## K2Cd(N3)4 (C2/m)
DFT (r2SCAN) results
⟨q_Bader⟩(K): 0.88 e
⟨q_Bader⟩(Cd): 1.33 e
⟨q_Bader⟩(N): -0.26 e